Calculated properties

At the r2SCAN+U level, NaLaVO4 in No. 129 shows a density of 5.13 g/cm3 and an energy relative to competing phases of 34 meV atom⁻¹.